First-principles data

Gd₃InN [Pm3̄m] by DFT-r2SCAN => PDOS(EF) of gadolinium 5d orbitals per eV per atom of Gd 0.48, PDOS(EF) of gadolinium 4f orbitals per eV per atom of Gd 0.006, PDOS(EF) of indium 5s orbitals per eV per atom of In 0.00, PDOS(EF) of indium 5p orbitals per eV per atom of In 0.018, PDOS(EF) of nitrogen 2p orbitals per eV per atom of N 0.030
Ga₄Se₇Sn [Pc] by HSE06 with spin-orbit coupling where it matters, over all directions => conduction-band effective mass 0.31 mₑ
ReB2-type tungsten diboride by DFT-r2SCAN => crystal density 11.93 g/cc, E_compound − E_competing phases -33 meV per atom, E_coh per atom 7.15 eV/atom, density of states at the Fermi energy 0.11 per eV per atom; vs experiment: WB2 (hexagonal): density 12.75 g/cm³
BaIn4Te7 [Pmn21] by r2SCAN+rVV10 => formation energy per atom -0.69 eV/atom
CuGaSeTe [I2₁2₁2₁] by HSE06+SOC => intrinsic carrier concentration ni at T = 600 K 2.8e+14 per cm³, intrinsic carrier concentration ni at T = 900 K 2.2e+16 per cm³
CaSr₅Te₆ [C2/m], CB electrons by r2SCAN+SOC => thermoelectric power at 900 K and a carrier density of 1e+18 cm⁻³ -624 uV/K, thermoelectric power at 900 K and a carrier density of 1e+19 cm⁻³ -427 uV/K, thermoelectric power at 900 K and a carrier density of 1e+20 cm⁻³ -234 uV/K, thermoelectric power at 900 K and a carrier density of 1e+21 cm⁻³ -78 uV/K
Be3Hg2ZnS6 [P3m1], -2.4% biaxial strain in the (0001) plane by DFT-r2SCAN => E_strained − E_unstrained 9.469 meV per atom, average in-plane normal stress (+ tensile, − compressive) -3.517 GPa
Al₂GeHf [I4/mmm] by DFT-r2SCAN => magnitude of e²qQ/h at the Al site 1.50 MHz, frequency of the uppermost Al NQR line 0.451 MHz, Vzz(Ge) 17.3 ×10²¹ V/m², Ge-site field-gradient asymmetry parameter 0.00, magnitude of e²qQ/h at the Ge site 81.8 MHz, frequency of the uppermost Ge NQR line 13.6 MHz
Cl₅Cs₃Mn [I4/mcm] by r2SCAN+U+rVV10 => magnetic moment per atom 0.00 Bohr magnetons per atom
S₃SeZr₂ [Fmm2] by vdW-DF => DOS within ~0.2 eV of EF 0.416 states/eV per atom
Co₆Ge₆Mg [P6/mmm] by DFT-r2SCAN => lightness in the CIE L*a*b* color space 73, a* coordinate in CIELAB color space -3, CIELAB chroma C* 6
Br₆Fr₂InK [Fm3̄m] by r2SCAN+rVV10 => Bader volume averaged over Fr sites 46.9 Å3, Bader volume averaged over K sites 19.4 Å3, Bader volume averaged over In sites 14.7 Å3, Bader volume averaged over Br sites 41.3 Å3
Sc4GaS3 [P63/mmc] by DFT-r2SCAN => theoretical band gap 0.00 eV
Ta2V2W3 [R-3m] by DFT-PBEsol => lowest ω_opt(Γ) (< 0 if imaginary) 131.9 cm⁻¹, e-ph resistivity at 300 K (I ∥ ab) 10.22 uOhm cm, c-axis electron-phonon resistivity at 300 K 10.51 uOhm cm, electron-phonon coupling constant λ 0.487, electron mean free path (EMFP) at 300 K 6.590 nm
Ba₂BiGaO₆ [R3̄m] by DFT-r2SCAN => Bader volume averaged over Ba sites 23.0 Å3, Bader volume averaged over Bi sites 12.0 Å3, Bader volume averaged over Ga sites 7.0 Å3, Bader volume averaged over O sites 13.7 Å3
Ga3AlP2As2 [P3m1], +1.6% uniaxial strain along [1-100] by DFT-PBEsol => V/N 21.6 Å^3/atom